Calculated properties

| formula | space group | functional | result |
|---|---|---|---|
| Pr2Pd3Ge5 | Ibam | r²SCAN | ρλ along the worst axis 42.0 ×10⁻¹⁶ Ω m² |
| intermetallic EuLuPd2 | P4/mmm, #123 | r²SCAN | ρλ along the worst axis 14.8 ×10⁻¹⁶ Ω m²; transport spin polarization -14 % |
| palladium monosulfide | P42/mmc, #131 | r²SCAN | ρλ along the worst axis 520 ×10⁻¹⁶ Ω m² |
| intermetallic Mg4Pd5Cu | P4/mmm, #123 | r²SCAN | ρλ along the worst axis 24.0 ×10⁻¹⁶ Ω m² |
| intermetallic YPdZn2 | Cmcm, #63 | r²SCAN | ρλ along the worst axis 18.4 ×10⁻¹⁶ Ω m² |
| Sc2Mn3Ge | Ama2 | r²SCAN | ρλ along the worst axis 201 ×10⁻¹⁶ Ω m² |
| YHf2Ir2 | I4/mmm | r²SCAN | ρλ along the worst axis 18.2 ×10⁻¹⁶ Ω m² |
| intermetallic La3Pd3Au2 | P-62m, #189 | r²SCAN | ρλ along the worst axis 31.6 ×10⁻¹⁶ Ω m² |
| ZrRuC (zirconium ruthenium carbide) | P-62m, #189 | r²SCAN | ρλ along the worst axis 50.8 ×10⁻¹⁶ Ω m² |
| VCoAs (vanadium cobalt arsenide) | P-62m, #189 | r²SCAN | ρλ along the worst axis 107 ×10⁻¹⁶ Ω m² |
| intermetallic SrIn6Sn | Cmmm, #65 | r²SCAN | ρλ along the worst axis 14.4 ×10⁻¹⁶ Ω m² |
| AsSbSc4Se2 | P2/m, #10 | r²SCAN | ρλ along the worst axis 20.0 ×10⁻¹⁶ Ω m² |
| ZrAgZnSn | Pmmm | r²SCAN | ρλ along the worst axis 23.0 ×10⁻¹⁶ Ω m² |
| intermetallic Ca3Au2Zn | P4/mmm, #123 | r²SCAN | ρλ along the worst axis 10.1 ×10⁻¹⁶ Ω m² |
| As2InPd7Te2 | I4/mmm, #139 | r²SCAN | ρλ along the worst axis 58.1 ×10⁻¹⁶ Ω m² |
| intermetallic Y4InGa3 | Pmm2, #25 | r²SCAN | ρλ along the worst axis 40.1 ×10⁻¹⁶ Ω m²; transport spin polarization 33 % |
| intermetallic TiCuGa2 | P4/mmm, #123 | r²SCAN | ρλ along the worst axis 15.6 ×10⁻¹⁶ Ω m² |
| La2Ru3IrGe4 (lanthanum ruthenium iridium germanide) | P-4m2, #115 | r²SCAN | ρλ along the worst axis 24.9 ×10⁻¹⁶ Ω m² |
| intermetallic Zr2TaAl | Pmmm, #47 | r²SCAN | ρλ along the worst axis 25.6 ×10⁻¹⁶ Ω m² |
| intermetallic HfTiIr6 | P4/mmm, #123 | r²SCAN | ρλ along the worst axis 9.18 ×10⁻¹⁶ Ω m² |
| intermetallic PdPt6Ag | Amm2, #38 | r²SCAN | ρλ along the worst axis 7.95 ×10⁻¹⁶ Ω m² |
| Ni5GaB (nickel gallium boride) | P4/mmm, #123 | r²SCAN | ρλ along the worst axis 11.2 ×10⁻¹⁶ Ω m²; transport spin polarization 8 % |
| Nb4Rh5Ir | P-1 | r²SCAN | ρλ along the worst axis 16.6 ×10⁻¹⁶ Ω m² |
| Ti3Cu4Ga2 | C2/m | r²SCAN | ρλ along the worst axis 28.5 ×10⁻¹⁶ Ω m² |